Computed values

Crystal & Symmetry & Functional & Result \\
\hline
NaIrSe2 & Fd-3m & r²SCAN & volume of the unit cell 1283 Å³; number of atoms in the cell 64 \\
La$_{4}$AgTe$_{3}$ & #13 & r²SCAN & cell volume V 538.7 Å³; number of formula units Z 2 \\
CuPt$_{4}$ & #69 & EAM (force field) & unit cell volume (20 atoms) 283.4 Å³ \\
AlGa3N4 & Amm2 & MACE-MPA-0 (machine-learned potential) & unit cell volume 190.3 Å³; number of formula units Z 2 \\
Li$_{5}$MgSbTe$_{2}$ & #164 & r2SCAN+rVV10 & unit cell volume (18 atoms) 419.4 Å³ \\
HoGa$_{3}$ & #194 & r²SCAN & unit cell volume 298.6 Å³; number of formula units Z 4 \\
MgSnO2 & P4mm & rev-vdW-DF2 & unit cell volume 71.82 Å³; number of formula units Z 1 \\
GaBrI2 & Cm & BEEF-vdW & conventional cell volume (Z = 2) 354.9 Å³; volume per atom 44.37 Å³ \\
anti-rutile Ti$_{2}$N & - & MS0 & unit cell volume 74.08 Å³; number of formula units Z 2; volume per atom 12.35 Å³ \\
tetragonal perovskite SrZrO$_{3}$ & - & GGA-PBEsol & conventional cell volume 273.3 Å³; number of formula units Z 4; volume per atom 13.67 Å³ \\
TiNbC2 & R-3m & GGA-PBEsol & unit cell volume (hexagonal axes, 12 atoms) 126.2 Å³ \\
CoCu5 & P4/mmm & GGA-PBEsol & unit cell volume 67.19 Å³; number of formula units Z 1; volume per atom 11.20 Å³ \\
NiAlGe$_{2}$ & #65 & r²SCAN & volume of the conventional unit cell 2797 Å³; number of formula units Z 40 \\
Na2Al2SeS3 & P1 & GGA-PBEsol & unit cell volume 177.1 Å³; number of atoms in the cell 8; volume per atom 22.14 Å³ \\
CdBe$_{3}$S$_{4}$ & #215 & HSEsol & cell volume V 132.0 Å³; number of formula units Z 1; volume per atom 16.50 Å³ \\
Ru$_{2}$RhAl$_{4}$ & #166 & r²SCAN & volume of the unit cell (hexagonal axes, 21 atoms) 307.7 Å³ \\
CrFe$_{2}$Ir$_{9}$ & #164 & HSE & volume of the unit cell (Z = 1) 165.5 Å³ \\
SnGe & #216 & GGA-PBE & unit cell volume 239.3 Å³; number of formula units Z 4 \\
ZrSi$_{2}$CGe$_{2}$ & #156 & GGA-PBEsol & unit cell volume 97.89 Å³; number of formula units Z 1 \\
AgAl7 & P-1 & PET-OMAD-S (machine-learned potential) & unit cell volume (8 atoms) 130.6 Å³ \\
SiO$_{2}$ & #15 & non-SCC DFTB (tight binding) & conventional cell volume 333.6 Å³; number of atoms in the cell 24; volume per atom 13.90 Å³ \\
WMoC & P21/c & GGA-PBEsol & unit cell volume 146.9 Å³; number of formula units Z 4 \\
Lu$_{5}$C & #166 & GGA-PBEsol & cell volume V (hexagonal axes, 18 atoms) 428.9 Å³ \\
Li2AgIn & F-43m & PET-OMAD-S (machine-learned potential) & volume of the conventional unit cell (16 atoms) 272.8 Å³ \\